PET-OMAD-S (machine-learned potential) gives ZrCs2Cl6 in P-3m1 a volume of the unit cell (Z = 1) of 270.7 Å³.

r2SCAN predicts that MnHo2Si2 in C2/m has a volume of the unit cell of 394.6 Å³ and a number of atoms in the cell of 20.

r2SCAN+rVV10 gives SnS2 in P21/c a volume of the unit cell (48 atoms) of 1426 Å³.

WC predicts that V4FeW3 in Im-3m has a volume of the unit cell (16 atoms) of 219.0 Å³.

HSE06 gives YBi3O4Se2 in Amm2 a volume of the unit cell (Z = 2) of 363.1 Å³ and a volume per atom of 18.16 Å³.

r2SCAN predicts that W2MgCN2 in R-3m has a volume of the unit cell (hexagonal axes, 18 atoms) of 177.8 Å³.

r2SCAN+D3(BJ) predicts that AlInSc in P-6m2 has a volume of the unit cell (Z = 1) of 59.86 Å³.

r2SCAN+rVV10 gives ZnCaO2 in P4/mmm a volume of the unit cell of 48.40 Å³ and a number of atoms in the cell of 4.

PET-OMat-S+D3(BJ) (machine-learned potential) predicts that ordered Hf0.6Zr0.4S1.2Se0.8 in P3m1 has a volume of the unit cell of 340.8 Å³ and a number of atoms in the cell of 15.

PET-OMAD-S (machine-learned potential) predicts that BiPtSe in P213 has a volume of the unit cell (Z = 4) of 267.3 Å³.

LDA predicts that TaTiC2 in P4/mmm has a volume of the unit cell of 41.06 Å³, a number of formula units Z of 1 and a volume per atom of 10.27 Å³.

PBEsol gives Zn2SeS in P3m1 a volume of the unit cell of 166.1 Å³ and a number of formula units Z of 2.

rMS-RPBEl gives Si2GeGa in Cm a volume of the unit cell (8 atoms) of 155.1 Å³.

r2SCAN+rVV10 predicts that Cd2HgS3 in I-4m2 has a volume of the unit cell (Z = 2) of 302.3 Å³.

MACE-MPA-0+D3(BJ) (machine-learned potential) predicts that MgCaP2Te5Se in P1 has a volume of the unit cell of 291.0 Å³ and a number of atoms in the cell of 10.

r2SCAN gives ordered TiIrSi0.25Ge0.75 in Pm a volume of the unit cell of 180.6 Å³ and a number of atoms in the cell of 12.

r2SCAN gives Ca3Ge2Si2 in C2/m a volume of the unit cell of 324.2 Å³ and a number of atoms in the cell of 14.

PBE gives In2ZnCl4 in P21 a volume of the unit cell of 477.7 Å³, a number of formula units Z of 2 and a volume per atom of 34.12 Å³.

HSE06 predicts that In4NP2As in Pmm2 has a volume of the unit cell (Z = 1) of 186.3 Å³.

r2SCAN+rVV10 gives SbO(SO4)F in P21/c a volume of the unit cell of 422.7 Å³, a number of formula units Z of 4 and a volume per atom of 13.21 Å³.

EAM (force field) gives Mg3CuAg4 in C222 (remark: doubtful: it relaxed to a cell whose proportions differ from the given one's by over 8%) a volume of the unit cell of 291.3 Å³ and a number of formula units Z of 2.

HSE06+D3(BJ) gives W4Te3S5 in Pm a volume of the unit cell of 237.4 Å³ and a number of formula units Z of 1.

r2SCAN predicts that VScCa2O6 in P4/mmm has a volume of the unit cell (Z = 1) of 119.4 Å³ and a volume per atom of 11.94 Å³.

r2SCAN gives CsPbBiBr6 in P312 a volume of the unit cell of 404.5 Å³ and a number of formula units Z of 1.